First-principles data

crystal	symmetry	method	result
BaI2	Pa-3	HSE06 hybrid DFT	unit cell volume (12 atoms) 614.6 Å³
CrCsF4	P-1	r²SCAN+U	cell volume V (Z = 2) 214.1 Å³
BGaP2	R3m	r2SCAN meta-GGA	unit-cell volume (hexagonal axes) 189.8 Å³; number of atoms in the cell 12
CdMgS2	P-4m2	DFT (PBEsol)	volume of the unit cell 94.44 Å³; number of formula units Z 1
CrIr5Mn5PdRh	P4/mmm	r2SCAN meta-GGA	cell volume (52 atoms) 716.6 Å³
PbTi2O6	C2/m	HSEsol	unit-cell volume 209.5 Å³; number of formula units Z 2
Au3S5SeY3	R3	DFT (PBE)	unit-cell volume (hexagonal axes) 906.1 Å³; number of atoms in the cell 36; volume per atom 25.17 Å³
PuZn2	Fd-3m	r2SCAN meta-GGA	volume of the conventional unit cell (Z = 8) 451.0 Å³
NiPdRuSi6	P3m1	MACE-MPA-0 (machine-learned potential)	unit cell volume 135.4 Å³; number of formula units Z 1; volume per atom 15.04 Å³
NbO6PbSr2	P4/mmm	DFT (PBE)	conventional cell volume (10 atoms) 153.9 Å³
Li2PdO3	C2/m	r2SCAN meta-GGA	unit-cell volume (24 atoms) 215.8 Å³; volume per atom 8.990 Å³
OW	Pm-3m	MACE-MPA-0 (machine-learned potential)	conventional cell volume (6 atoms) 85.34 Å³; volume per atom 14.22 Å³
Ge3Sn	P-4m2	DFT-LDA	volume of the conventional unit cell 98.07 Å³; number of formula units Z 1; volume per atom 24.52 Å³
O6PbSr2Zr	I4/m	DFT (PBE)	unit cell volume 299.0 Å³; number of atoms in the cell 20
AlIn2Sb3	I-4m2	DFT (PBEsol)	unit cell volume 393.0 Å³; number of formula units Z 2
AsNaTe2	Cc	r2SCAN meta-GGA	cell volume (16 atoms) 524.3 Å³
BaGa2PdZn	I-4m2	r2SCAN meta-GGA	cell volume (Z = 2) 218.3 Å³; volume per atom 21.83 Å³
CoNi4Pt3	P4/mmm	DFT (PBEsol)	unit-cell volume (8 atoms) 98.19 Å³
As2O7Zr	P21	r2SCAN meta-GGA	volume of the unit cell 287.6 Å³; number of atoms in the cell 20
MgPd2SrZn	I-4m2	r²SCAN+SOC	unit cell volume (Z = 2) 207.5 Å³
K3O12W4	P4/mmm	r2SCAN meta-GGA	unit-cell volume 236.0 Å³; number of atoms in the cell 19; volume per atom 12.42 Å³
FeCoIr2	P4/mmm	r²SCAN+rVV10	unit cell volume (Z = 1) 51.64 Å³
NpPtSb	F-43m	r²SCAN+rVV10	volume of the conventional unit cell (Z = 4) 294.8 Å³
ScNiBe2	Cmcm	DFT (PBE)	conventional cell volume 202.7 Å³; number of formula units Z 4